- LiMgCoF6 in P4_2nm, #102: r2SCAN+U E above hull 5 meV/atom, mass per unit volume 3.56 g/cc